First-principles data

HSE06 gives As2 K1 Ta1 (#122) ((001) plane strained biaxially by +1.6%, remaining dimensions unchanged) a calculated lowest direct band-gap energy E_dir of 1.050 eV, a ΔE vs. the undeformed cell of 3.090 meV/atom and a direction-averaged in-plane stress σ_ip (positive for tension) of 0.861 GPa. GW (G₀W₀@r2SCAN) gives SrPdTe (F-43m) (on the lattice of CaPdTe) a calculated lowest direct band-gap energy E_dir of 1.163 eV.